First-principles data

- CaB6 (space group Pm-3m): AM05 volume of the conventional unit cell (Z = 1) 70.57 Å³
- K2S4SrZn2 (space group No. 12): MACE-MPA-0 (machine-learned potential) cell volume V (18 atoms) 473.9 Å³, volume per atom 26.33 Å³